{"formula": "(101) Au3TiMg2 surface", "sg": "P4/mmm", "case": "film thickness 6.0 Å", "xc": "PBEsol+DMFT", "coefficient of the T-linear term in the electronic heat capacity [mJ/(mol K²)]": 21.144}